{"formula": "Ta3Nb4Mn", "sg": "P4/mmm", "xc": "r2SCAN", "magnetic moment [μB/formula unit]": 0.00}
{"formula": "orthorhombic Sr2LaGaS5", "sg": "Pna21", "xc": "r2SCAN", "magnetic moment [μB/formula unit]": 0.00}
{"formula": "HfAs2Te3", "sg": "Cmc21", "xc": "r²SCAN+rVV10", "magnetic moment [μB/formula unit]": 0.00}
{"formula": "orthorhombic Ta3Si", "sg": "Cmcm", "xc": "r2SCAN", "magnetic moment [μB/formula unit]": 0.00}
{"formula": "MnCuFeGe3", "sg": "Imma", "xc": "r2SCAN", "remark": "another spin order may be lower", "magnetic moment [μB/formula unit]": 4.44}
{"formula": "Cu3Au7", "sg": "P4/mmm", "xc": "r2SCAN", "magnetic moment [μB/formula unit]": 0.00}
{"formula": "orthorhombic SrSnO2", "sg": "Pbca", "xc": "r²SCAN+rVV10", "magnetic moment [μB/formula unit]": 0.00}
{"formula": "tetragonal CaV4O9", "sg": "P4/n", "xc": "r2SCAN", "magnetic moment [μB/formula unit]": 0.00}
{"formula": "cubic MgMn", "sg": "Pm-3m", "xc": "PBEsol", "remark": "not the ground state", "magnetic moment [μB/formula unit]": 3.41}
{"formula": "Ho15Ga29Sb", "sg": "Cm", "xc": "HSE06", "remark": "4f moments left out", "magnetic moment [μB/formula unit]": 0.00}
{"formula": "tetragonal HfPdMn", "sg": "I4mm", "xc": "TM", "magnetic moment [μB/formula unit]": 0.00}
{"formula": "juangodoyite Na2Cu(CO3)2", "xc": "r²SCAN+U", "magnetic moment [μB/formula unit]": 1.00}